DFT results

We ran hybrid DFT (HSE06) on Ag5 Br2 S4 Sb1 (space group Amm2) and found that its theoretical direct band gap is 1.68 eV, its bandgap calculated with spin–orbit coupling (SOC) is 1.64 eV and its theoretical smallest direct gap including spin–orbit coupling (SOC) is 1.66 eV.
We ran DFT (r2SCAN) on BaAg8Zn4 (space group I4/mmm) and found that its intensity reflection coefficient at 450 nm is 73 %, its intensity reflection coefficient at 550 nm is 78 %, its intensity reflection coefficient at 633 nm is 79 % and its intensity reflection coefficient at 650 nm is 79 %.